First-principles data

At the r2SCAN+rVV10 level, SrCaZnAs2 (space group Cmc21) (evaluated at temperature T = 300 K) shows a median MFP of heat-carrying phonons of 22 nm, a v_median of heat-carrying phonons of 2.2 km s⁻¹ and a τ_median of heat-conducting phonons of 8.5 ps.

According to r2SCAN meta-GGA, ScAlB4 (space group Cmmm) has a magnitude of e²qQ/h at the Al site of 1.14 MHz and a highest nuclear quadrupole resonance frequency of aluminum of 0.341 MHz.